Calculated properties

Within r2SCAN+U+rVV10, trivanadium heptoxide (V₃O₇) in #1 is found to have an energy above hull (E_hull) of 125 meV atom⁻¹ and a density of 3.14 g/cm3. In experiments on V3O7 (C2/c), the density is 3.61 g/cm³.